At the r²SCAN level, tetragonal Cu2Au4Zn (space group I4/mmm) shows a small-sphere absorption in water over the 400–700 nm range of 26 μm²/μm³ and a small-sphere absorption in water over the 700–1350 nm range of 2.0 μm²/μm³.
At the r²SCAN level, orthorhombic Ba2Pd2Cu (space group Immm) shows a small-sphere absorption in water over the 400–700 nm range of 18 μm²/μm³ and a small-sphere absorption in water over the 700–1350 nm range of 6.8 μm²/μm³.
According to r²SCAN, tetragonal YZrRuIr (space group P4mm) has a small-sphere absorption in water over the 400–700 nm range of 15 μm²/μm³ and a small-sphere absorption in water over the 700–1350 nm range of 4.8 μm²/μm³.
At the r2SCAN+rVV10 level, tetragonal Ba2Sr4Sb3F2 (space group I4/mmm) shows a small-sphere absorption in water over the 400–700 nm range of 8.1 μm²/μm³ and a small-sphere absorption in water over the 700–1350 nm range of 5.4 μm²/μm³.
According to r²SCAN, NbPdP (space group Pnma) has a small-sphere absorption in water over the 400–700 nm range of 13 μm²/μm³ and a small-sphere absorption in water over the 700–1350 nm range of 5.2 μm²/μm³.
At the r²SCAN level, monoclinic Pd6CuSb (space group C2/m) shows a small-sphere absorption in water over the 400–700 nm range of 18 μm²/μm³ and a small-sphere absorption in water over the 700–1350 nm range of 4.2 μm²/μm³.
At the r²SCAN level, orthorhombic Ta3Ru4Sn (space group Pmmm) shows a small-sphere absorption in water over the 400–700 nm range of 7.4 μm²/μm³ and a small-sphere absorption in water over the 700–1350 nm range of 4.7 μm²/μm³.
At the r2SCAN+rVV10 level, cubic Rb2RhCl6 (space group Fm-3m) shows a small-sphere absorption in water over the 400–700 nm range of 2.0 μm²/μm³ and a small-sphere absorption in water over the 700–1350 nm range of 1.9 μm²/μm³.
At the r²SCAN level, orthorhombic Nb2PtN (space group Cmcm) shows a small-sphere absorption in water over the 400–700 nm range of 10 μm²/μm³ and a small-sphere absorption in water over the 700–1350 nm range of 3.5 μm²/μm³.
According to r2SCAN+rVV10, La6Ge3TeSe2 (space group C2/m) has a small-sphere absorption in water over the 400–700 nm range of 13 μm²/μm³ and a small-sphere absorption in water over the 700–1350 nm range of 6.9 μm²/μm³.
At the r²SCAN level, orthorhombic Y4Ni2C5 (space group Pmm2) shows a small-sphere absorption in water over the 400–700 nm range of 18 μm²/μm³ and a small-sphere absorption in water over the 700–1350 nm range of 6.3 μm²/μm³.
At the r²SCAN level, tetragonal platinum (space group I4/mmm) shows a small-sphere absorption in water over the 400–700 nm range of 11 μm²/μm³ and a small-sphere absorption in water over the 700–1350 nm range of 1.4 μm²/μm³.
According to r²SCAN, CaAl5 (space group P6/mmm) has a small-sphere absorption in water over the 400–700 nm range of 9.0 μm²/μm³ and a small-sphere absorption in water over the 700–1350 nm range of 2.8 μm²/μm³.
According to r²SCAN, BaCaCuSi3 (space group Fmmm) has a small-sphere absorption in water over the 400–700 nm range of 11 μm²/μm³ and a small-sphere absorption in water over the 700–1350 nm range of 5.4 μm²/μm³.
At the r²SCAN level, hexagonal Sc3Ti (space group P6_3/mmc) shows a small-sphere absorption in water over the 400–700 nm range of 16 μm²/μm³ and a small-sphere absorption in water over the 700–1350 nm range of 5.1 μm²/μm³.
At the r²SCAN level, cubic Ra2CaReO6 (space group Fm-3m) shows a small-sphere absorption in water over the 400–700 nm range of 0.32 μm²/μm³ and a small-sphere absorption in water over the 700–1350 nm range of 0.44 μm²/μm³.